## Mn₂RuAuSb₂ in #115, ε_[110] = +3%, uniaxial
hybrid DFT (HSE06) results
calculated band gap: 0.0 eV

## Rb₂AuAl₅Sb₆ in #115
DFT (r2SCAN) results
volume: 32 Å³ per atom

## Ti₄FeAu₃ in #123, (110) plane strained biaxially by +1.5%, remaining dimensions unchanged
SevenNet-0 (machine-learned potential) results
energy relative to the unstrained cell: 5.772 meV/atom
mean in-plane stress, positive in tension: 3.603 GPa

## WRuN in #12
DFT-PBEsol results
remark: without LO-TO splitting
top optical phonon: 609 cm⁻¹

## junction between GaSb and Ga₀.₆₈₇₅Al₀.₃₁₂₅Sb, strained to GaSb (001)
HSE06 + spin-orbit coupling results
electron barrier from the first layer into the second: 0.256 eV
hole barrier from the first layer into the second: 0.139 eV
calculated first layer's gap: 0.589 eV
calculated second layer's gap: 0.984 eV

## Hf₂ON₂ in #1
DFT (r2SCAN) results
electrons per atom (filled shells, Hf 5d): 1.9
band centre from the valence band top (filled shells, Hf 5d): -3.40 eV
electrons per atom (filled shells, O 2p): 5.0
band centre from the valence band top (filled shells, O 2p): -4.19 eV
electrons per atom (filled shells, N 2p): 4.2
band centre from the valence band top (filled shells, N 2p): -2.25 eV

## Ta₁₀Ga₆B in #162
DFT (r2SCAN) results
mean interband ε2 from 800 to 2500 nm: 33

## BaIrIn₄ in #51
DFT (r2SCAN) results
electrons per atom (filled shells, In 5p): 2.2
band centre from the Fermi level (filled shells, In 5p): -2.91 eV

## SrCu2Te2 in P-3m1
r²SCAN+rVV10 results
energy above hull: 98 meV/atom
cohesive energy: 3.80 eV/atom
density: 6.23 g/cm³
formation energy with spin-orbit coupling: -0.748 eV/atom

## V₇WO₁₆ in #69
DFT (r2SCAN) results
shear modulus: 115 GPa
Young's modulus: 296 GPa

## L12 yttrium trialuminide
DFT (r2SCAN) results
mean Bader charge (Y): 1.26 e
mean Bader charge (Al): -0.42 e

## Cs₂AgNbS₄ in #70, (010) slab, t_film = 7.0 Å
DFT (r2SCAN) results
surface energy: 0.2 J/m²